crystal; symmetry; theory; mass that the first step gives off as Se [%]
AgZrSe2; P-3m1, no. 164; r2SCAN+rVV10; 11.1
Al3SbSe4; C2/m, no. 12; r2SCAN+rVV10; 15.2